DFT results

Q: What does r2SCAN+rVV10 give for TaTi2S6 in #162?
A: The magnitude of e²qQ/h at the Ta site is 896 MHz, the highest Ta NQR frequency is 192 MHz, the main component V_zz of the EFG tensor at S is -1.27 ×10²¹ V/m², the η_Q(S) is 0.65, the magnitude of e²qQ/h at the S site is 2.13 MHz and the highest S NQR frequency is 1.14 MHz.

Task: estimate the r2SCAN+D3(BJ) result for K2Lu4TaNbO12 in Cm (remark: doubtful).
Answer: harmonic average of the effective mass of holes over crystal directions 1.990 m_e

Q: What does r2SCANh give for sillenite-type bismuth silicon oxide?
A: The static dielectric constant is 44.
In experiments on it, the static permittivity is 56.

Q: What does DFT-r2SCAN give for YBa4SbO8 in #65?
A: The atomic volume is 17 Å³ per atom.

Q: What does r2SCAN+rVV10 give for GaCu2Ba2 in #166?
A: The main component V_zz of the EFG tensor at Ba is -8.33 ×10²¹ V/m², the η_Q(Ba) is 0.00, the magnitude of e²qQ/h at the Ba site is 47.5 MHz, the highest Ba NQR frequency is 23.8 MHz, the main component V_zz of the EFG tensor at Cu is 6.70 ×10²¹ V/m² and the η_Q(Cu) is 0.00.

Q: What does r2SCAN + spin-orbit coupling give for FeTi4 in #139?
A: The Fe orbital moment for magnetization along the c axis is 0.002 μ_B and the orbital moment μ_L of Fe with magnetisation parallel to [110] is -0.001 μ_B.

Task: estimate the DFT-r2SCAN result for GaSrGeH in #156 (remark: signs depend on the cell's orientation).
Answer: electronic part of the linear electro-optic coefficient r33 -3.51 pm/V, electronic part of the linear electro-optic coefficient r13 -0.68 pm/V, electronic part of the linear electro-optic coefficient r51 -1.03 pm/V and electronic part of the linear electro-optic coefficient r22 -0.73 pm/V

Q: What does r2SCAN+U give for Fe3Ge2O8 in #14 (600 K)?
A: The cubic force at classical thermal amplitudes (% of harmonic) is 22, the Γ_4ph as a percentage of Γ_total for heat-carrying phonons is 6 and the percentage contribution of tunneling to thermal conductivity is 23.